Simulation summary

| compound | space group | case | theory | remark | result |
|---|---|---|---|---|---|
| Sr3WO6 | R-3 | Li on Sr's site | r2SCAN with HSE06 band edges | - | transition level above valence band (0/-1) 1.59 eV; transition level below conduction band (0/-1) 3.14 eV |
| Zr₄Ir₂N(1 1 0) surface | Fd3̄m | top layer Zr₃Ir₂N, then Zr₂Ir | r2SCAN | - | work function 3.44 eV |
| PdAu₆Sn | Amm2 | - | r2SCAN | - | mean Bader charge (Pd) -0.06 e; mean Bader charge (Au) -0.14 e; mean Bader charge (Sn) 0.88 e |
| SiSbTe₃ | P1 | - | OFR2 | doubtful: it includes the strain energy of another functional's geometry | energy of formation -0.01 eV per atom |
| Ca4Au5Zn2 | P2/m | - | r2SCAN | - | states at Fermi level with spin-orbit coupling 0.39 per eV per atom |
| MgCu₂ZnO₄ | Pmm2 | - | TASK | - | density of states within about 0.2 eV of the Fermi level 0.192 states/eV per atom; spin polarisation near the Fermi level -31.07 %; largest spin moment on one atom 0.514 μB |
| HfTaCo₄ | F4̄3m | - | r2SCAN + SOC | - | orbital moments (spins along a, Hf) -0.023 μB; orbital moments (spins along a, Ta) 0.014 μB; orbital moments (spins along a, Co) 0.092 μB |
| half-Heusler VRuSb | F4̄3m | - | r2SCAN | - | electronic permittivity 26.7; ionic permittivity 21.9; refractive index 5.17; birefringence 0.000; reflectance below the gap 0.457; electronic polarisability 11.6 Å³ per formula unit |
| Zn(OH)2 | P212121 | - | r2SCAN | - | elastic constant (C44) 20.1 GPa; elastic constant (C55) 25.5 GPa; elastic constant (C66) 17.0 GPa |
| ErCoB4 | Cmmm | - | r2SCAN | 4f moments left out | largest atomic moment 0.71 μB; magnetisation 0.00 T; size of the spin polarisation at Fermi level 0.00 %; lead of parallel spins over the best other order -10 meV per magnetic atom |
| Mg₂YNbO₆ | R3 | - | PBEsol | - | lowest optical phonon at the zone centre (negative if imaginary) 170.6 cm⁻¹; mean electronic relative permittivity 4.387; long-wavelength refractive index (mean over directions) 2.095; birefringence (extraordinary less ordinary index) -0.047 |
| K2Mn(SO4)2·2H2O | P-1 | - | HSE06 | - | calculated least direct gap 6.03 eV |